Simulation summary

Crystal  Symmetry  Method  Result
TaNbMo  Imma  r2SCAN+SOC  cell volume 212.9 Å³; number of formula units Z 4; volume per atom 17.74 Å³
Sr2CoSbO6  P-1  r2SCAN  cell volume (Z = 2) 241.4 Å³; volume per atom 12.07 Å³
CdZn4Se5  R3m  Stillinger-Weber (force field)  cell volume (hexagonal axes) 710.8 Å³; number of formula units Z 3
Pt₂Se₃Te₃Zr  P3m1  BEEF-vdW  cell volume 236.9 Å³; number of formula units Z 1
O₅TaV  Pm  PBEsol  cell volume (Z = 1) 86.33 Å³
Zn2SiO4  I-42m  r2SCAN  cell volume (14 atoms) 172.7 Å³; volume per atom 12.33 Å³
B₃H₁₂KZn  R3  r2SCAN+rVV10  cell volume (hexagonal axes, 51 atoms) 553.4 Å³
antifluorite Li2S  Fm-3m  rSCAN  cell volume 185.5 Å³; number of atoms in the cell 12
Heusler Fe₂SnTi  Fm3̄m  SCAN  cell volume 214.1 Å³; number of atoms in the cell 16
TaAsP  Cm  HSE06  cell volume 201.1 Å³; number of atoms in the cell 12
Ga  Cmce  r2SCAN  cell volume (8 atoms) 153.5 Å³; volume per atom 19.19 Å³
MoReS3Se  Pmm2  rev-vdW-DF2  cell volume (Z = 2) 218.5 Å³
CsGaS₄U  P2₁/m  r2SCAN+rVV10  cell volume 376.2 Å³; number of formula units Z 2
famatinite-type Ga₃InN₄  -  MACE-MPA-0 (machine-learned potential)  cell volume 202.0 Å³; number of formula units Z 2
SnV₂  I4/mmm  PET-MAD-S 1.6 (machine-learned potential)  cell volume (Z = 2) 94.66 Å³
CoF₆Tl  R3̄  r2SCAN  cell volume (hexagonal axes, 24 atoms) 318.4 Å³
BaPd2GaSb  P4/nmm  PET-OMAD-S (machine-learned potential)  cell volume (10 atoms) 222.5 Å³
AgSe₂Tl  R3̄m  r2SCAN+D3(BJ)  cell volume (hexagonal axes) 274.6 Å³; number of formula units Z 3; volume per atom 22.88 Å³
La₁₀O₃Sn₄  I4/mmm  r2SCAN+rVV10  cell volume 921.4 Å³; number of atoms in the cell 34
N₃NbTi₂  Immm  MACE-MPA-0 (machine-learned potential)  cell volume (Z = 2) 119.7 Å³
SnSi3S8  P-4  r2SCAN  cell volume 285.8 Å³; number of formula units Z 1
Cu₄Y₂Zn₅  Immm  r2SCAN  cell volume (22 atoms) 359.7 Å³
O₈Si₃Sn  C2/m  r2SCAN  cell volume 210.7 Å³; number of formula units Z 2; volume per atom 8.780 Å³
tetragonal rutile vanadium dioxide  -  r2SCAN  cell volume 58.34 Å³; number of atoms in the cell 6
Hf₅Sb₂V  I4/mcm  r2SCAN  cell volume (32 atoms) 672.6 Å³
O₆Ra₂SnZr  Fm3̄m  LDA  cell volume (40 atoms) 573.7 Å³
YAg2ScO4  P2/c  r2SCAN  cell volume 241.4 Å³; number of atoms in the cell 16; volume per atom 15.09 Å³
Ta5OsB4  P4/mnc  PBE  cell volume 246.0 Å³; number of atoms in the cell 20; volume per atom 12.30 Å³
chromium(II) orthosilicate  Fddd  r2SCAN0  cell volume (56 atoms) 608.7 Å³
ErFe₃N₄  P3₁21  r2SCAN  cell volume 284.2 Å³; number of formula units Z 3
Ir₃Ru₄  Imm2  PBEsol  cell volume 191.0 Å³; number of formula units Z 2
CuIn₂LiTe₄  I4̄  r2SCAN  cell volume 506.7 Å³; number of formula units Z 2